Computed values

C16H21AlClN (P-1) | HSE06 | calculated energy band gap: 5.1 eV
AgCd2GaSe2S2 (Cm) | GW (G₀W₀@r2SCAN) | calculated energy band gap: 1.1 eV
Na6TiI8 (R-3m, rhombohedral) | HSE06 | calculated energy band gap: 2.8 eV
monoclinic InGa<sub>2</sub>Sb<sub>3</sub> (Cc, no. 9) | HSE06 | calculated energy band gap: 0.7 eV
tetragonal Tl<sub>4</sub>HgCl<sub>6</sub> (P4/mnc, no. 128) | r2SCAN+rVV10 | calculated energy band gap: 2.6 eV
cubic Cu<sub>4</sub>As<sub>6</sub>N<sub>12</sub>O (I-43m, no. 217), under 6 GPa | PBEsol | calculated energy band gap: 0.0 eV
In4SiGe3O14 (R-3m) | PBEsol | calculated energy band gap: 1.4 eV
tetragonal Co<sub>2</sub>Ni<sub>2</sub>GeSi (P4mm, no. 99) | r²SCAN | calculated energy band gap: 0.0 eV
cubic MnPd<sub>2</sub>Pb (Fm-3m, no. 225), (001) biaxial strain, ε = +2.4% | LDA | calculated energy band gap: 0.0 eV
hexagonal Rn (P6<sub>3</sub>/mmc, no. 194) | LDA | calculated energy band gap: 4.4 eV
trigonal Cd<sub>3</sub>HgS<sub>2</sub>Te<sub>2</sub> (P3m1, no. 156) | HSEsol | calculated energy band gap: 0.5 eV
monoclinic diphosphorus pentaselenide (P<sub>2</sub>Se<sub>5</sub>) (P2<sub>1</sub>/c, no. 14) | LAK | calculated energy band gap: 1.8 eV